DFT results

We ran r2SCAN+rVV10 on Sn4As3 [R-3m] and found that its average Bader charge of Sn is 0.60 e and its average Bader charge of As is -0.80 e. When monoclinic LaNiGa11 [No. 12] is calculated with DFT (r2SCAN), the La 5d projected DOS at the Fermi level (states/eV per La atom) is 0.43, the La 4f projected DOS at the Fermi level (states/eV per La atom) is 0.19, the Ni 3d projected DOS at the Fermi level (states/eV per Ni atom) is 0.41, the Ga 4s projected DOS at the Fermi level (states/eV per Ga atom) is 0.092 and the Ga 4p projected DOS at the Fermi level (states/eV per Ga atom) is 0.22. We ran DFT (r2SCAN) on trigonal Mg3SeS2 [No. 164] and found that its volume is 18 Å³ per atom. We ran DFT (r2SCAN) on Hf and Ta on each other's sites in cubic HfTa3C4 [No. 221] (charge: 0) and found that its formation energy of a close antisite pair is -0.19 eV. We ran r2SCAN with HSE06 band edges on substitutional La on the Sr site in tetragonal Sr2GaNbO6 [No. 87] (remark: further charges may be stable) and found that its number of unpaired electrons (q = +1) is 0.00 and its number of unpaired electrons (q = 0) is 1. When Sc(NH3)2Cl3 [P-1] is calculated with r2SCAN+rVV10, the formation enthalpy is -1.2 eV/atom. When orthorhombic nickel ditelluride (NiTe2) [No. 62] is calculated with DFT (PBEsol), the formation enthalpy is -0.2 eV/atom. Experiment gives NiTe2 (P-3m1) a formation enthalpy of -21 kcal/mol (298 K). We ran r2SCAN+U on orthorhombic Fe2GaO2(BO3) [No. 55] and found that its mass density is 5.10 g/cc and its energy relative to competing phases is -11 meV per atom. When rhombohedral Sc2SbAsO6 [No. 160] is calculated with PET-OMat-S+D3(BJ) (machine-learned potential), the lowest optical phonon frequency at Γ (imaginary shown as negative) is -33.90 cm-1. When orthorhombic DyRhGe2 [No. 71] is calculated with DFT (r2SCAN), the reflectance at 450 nm is 46 %, the reflectance at 550 nm is 45 %, the reflectance at 633 nm is 46 % and the reflectance at 650 nm is 47 %. We ran r2SCAN+rVV10 on monoclinic La3CoBi [No. 6] and found that its volume is 30 Å³ per atom. We ran DFT (r2SCAN) on hexagonal DyCdGa [No. 189] and found that its interband imaginary permittivity ε″ at 3 eV is 17 and its interband imaginary permittivity ε″ at 5 eV is 6.8. When tetragonal YTiAs [No. 139] is calculated with DFT (r2SCAN), the maximum local spin magnetic moment μ_spin within a sphere is 1.00 Bohr magnetons. We ran r2SCAN+rVV10 on Cu2CdGeTe2Se2 [C2] and found that its copper phonon band centre is 123 cm-1, its cadmium phonon band centre is 96 cm-1, its germanium phonon band centre is 183 cm-1, its tellurium phonon band centre is 117 cm-1 and its selenium phonon band centre is 154 cm-1. When the (10-1) surface of Ge4Te3S [P2/c] (ending in Ge4Te3S over Ge4Te3S) is calculated with r2SCAN+rVV10, the azimuthally averaged tensile surface stress is -0.3 N/m. We ran DFT (r2SCAN) on the (111) surface of Fe3Al [Fm-3m] (ending in half a plane of Fe over Al) and found that its work function Φ is 4.2 eV. We ran DFT (r2SCAN) on tetragonal YFe2Ge2 [No. 139] and found that its yttrium phonon band centre is 142 cm-1, its iron phonon band centre is 189 cm-1 and its germanium phonon band centre is 186 cm-1. When orthorhombic TiIn [No. 62] is calculated with DFT (r2SCAN), the volume is 19 Å³ per atom. We ran DFT (r2SCAN) on orthorhombic Ba6Mn5OS15 [No. 20] and found that its effective electron mass in the a direction is 1.9 m_0, its me* along b is 3.3 m_0 and its electron effective mass along c is 16 m_0. When a random alloy of Ta5Ge2.25Ga0.75 [No. 140] is calculated with DFT (r2SCAN), the mixing enthalpy is -5.5 meV per atom, the interaction parameter of mixing Ω_mix is -0.078 eV per shared site, the mass density is 14.1 g/cc and the V/V_Vegard − 1 is -0.1 %. We ran hybrid DFT (HSE06) on calcite-type scandium borate [No. 167] and found that its calculated Eg (direct) is 6.30 eV. When monoclinic Co2Zn3Ga7 [No. 15] is calculated with DFT (r2SCAN), the average Bader charge of Co is -0.55 e, the average Bader charge of Zn is 0.20 e and the average Bader charge of Ga is 0.07 e. We ran r2SCAN+rVV10 on monoclinic C4H10CuIN2 [No. 12] and found that its calculated min. direct gap (incl. SOC) is 2.40 eV. We ran r2SCAN+U on cubic YCu3Ti4O12 [No. 204] and found that its volume is 10 Å³ per atom.